Calculated properties

[r²SCAN] Sr2Ir2Al in C2/c: mean interband ε2 from 800 to 2500 nm = 21
[r²SCAN] HfZr6Ti2 in P6/mmm: mean interband ε2 from 800 to 2500 nm = 39
[r²SCAN] Pd4AuS in C2/c: mean interband ε2 from 800 to 2500 nm = 36
[r²SCAN] Mo5NiIr4 in P4/mmm: mean interband ε2 from 800 to 2500 nm = 49
[r²SCAN+rVV10] PtTe2Br in C2/m: mean interband ε2 from 800 to 2500 nm = 15
[r²SCAN] Nb2Ru3Ir3 in Pmmm: mean interband ε2 from 800 to 2500 nm = 40
[r²SCAN] ScPd15Zn4 in P4/mmm: mean interband ε2 from 800 to 2500 nm = 40
[r²SCAN] Zr3Pd4Ge4 in Immm: mean interband ε2 from 800 to 2500 nm = 33
[r²SCAN] Ta6WRu5 in Immm: mean interband ε2 from 800 to 2500 nm = 37
[r²SCAN] orthorhombic PtSi in Pnma: mean interband ε2 from 800 to 2500 nm = 13
[r²SCAN] NbNiRu2 in P4/mmm: mean interband ε2 from 800 to 2500 nm = 47
[r²SCAN+rVV10] AuNb2Se6 in C2/m: mean interband ε2 from 800 to 2500 nm = 10